Calculated properties

SmCdGa in P-62m, p-type transport / HSE06 / Seebeck coefficient S at T = 300 K and doping concentration 1e+18 cm⁻³ -14 uV/K / Seebeck coefficient S at T = 300 K and doping concentration 1e+19 cm⁻³ -14 uV/K / Seebeck coefficient S at T = 300 K and doping concentration 1e+20 cm⁻³ -15 uV/K / Seebeck coefficient S at T = 300 K and doping concentration 1e+21 cm⁻³ 23 uV/K
Ge2O3 in R-3, electron transport / r2SCAN + SOC / Seebeck coefficient S at T = 300 K and doping concentration 1e+18 cm⁻³ -684 uV/K / Seebeck coefficient S at T = 300 K and doping concentration 1e+19 cm⁻³ -485 uV/K / Seebeck coefficient S at T = 300 K and doping concentration 1e+20 cm⁻³ -288 uV/K / Seebeck coefficient S at T = 300 K and doping concentration 1e+21 cm⁻³ -101 uV/K
rubidium hexafluorotitanate in P63mc, electron transport / r2SCAN + SOC (remark: The electrons are so heavy that they may hop rather than move in bands, which the calculation assumes) / Seebeck coefficient S at T = 300 K and doping concentration 1e+18 cm⁻³ -898 uV/K / Seebeck coefficient S at T = 300 K and doping concentration 1e+19 cm⁻³ -699 uV/K / Seebeck coefficient S at T = 300 K and doping concentration 1e+20 cm⁻³ -501 uV/K / Seebeck coefficient S at T = 300 K and doping concentration 1e+21 cm⁻³ -301 uV/K
MgZnTeSe in R3m, holes / HSE06 + SOC / Seebeck coefficient S at T = 300 K and doping concentration 1e+18 cm⁻³ 423 uV/K / Seebeck coefficient S at T = 300 K and doping concentration 1e+19 cm⁻³ 234 uV/K / Seebeck coefficient S at T = 300 K and doping concentration 1e+20 cm⁻³ 85 uV/K / Seebeck coefficient S at T = 300 K and doping concentration 1e+21 cm⁻³ 24 uV/K
calcium magnesium nitride in P-3m1, electron transport / r2SCAN + SOC / Seebeck coefficient S at T = 300 K and doping concentration 1e+18 cm⁻³ -325 uV/K / Seebeck coefficient S at T = 300 K and doping concentration 1e+19 cm⁻³ -154 uV/K / Seebeck coefficient S at T = 300 K and doping concentration 1e+20 cm⁻³ -114 uV/K / Seebeck coefficient S at T = 300 K and doping concentration 1e+21 cm⁻³ -47 uV/K
DyCuSn in P63/mmc, electron transport / r2SCAN + SOC (remark: The undoped crystal's own electrons and holes change the coefficient by 10 μV/K or more up to 10²¹ per cm³ at 300 K, up to 10²¹ at 600 K and up to 10²¹ at 900 K, and the second set's often at heavier doping and lower temperature too. Those values hang on the overlap, and on giving electrons and holes the same relaxation time. r2SCAN can close a real gap. In the DFT code and without spin-orbit coupling, HSE06 gives these bands no gap) / Seebeck coefficient S at T = 300 K and doping concentration 1e+18 cm⁻³ -3 uV/K / Seebeck coefficient S at T = 300 K and doping concentration 1e+19 cm⁻³ -3 uV/K / Seebeck coefficient S at T = 300 K and doping concentration 1e+20 cm⁻³ -3 uV/K / Seebeck coefficient S at T = 300 K and doping concentration 1e+21 cm⁻³ -2 uV/K
anti-CdCl2-type cesium oxide, p-type transport / HSE06 + SOC / Seebeck coefficient S at T = 300 K and doping concentration 1e+18 cm⁻³ 704 uV/K / Seebeck coefficient S at T = 300 K and doping concentration 1e+19 cm⁻³ 506 uV/K / Seebeck coefficient S at T = 300 K and doping concentration 1e+20 cm⁻³ 312 uV/K / Seebeck coefficient S at T = 300 K and doping concentration 1e+21 cm⁻³ 144 uV/K
ZnMoN2 in P63/mmc, p-type transport / HSE06 + SOC / Seebeck coefficient S at T = 300 K and doping concentration 1e+18 cm⁻³ 446 uV/K / Seebeck coefficient S at T = 300 K and doping concentration 1e+19 cm⁻³ 250 uV/K / Seebeck coefficient S at T = 300 K and doping concentration 1e+20 cm⁻³ 89 uV/K / Seebeck coefficient S at T = 300 K and doping concentration 1e+21 cm⁻³ 22 uV/K